{"compound": "cubic perovskite CaNbO3", "space_group": "Pm-3m", "method": "DFT-PBEsol", "unit cell volume (5 atoms) [Å³]": 63.06}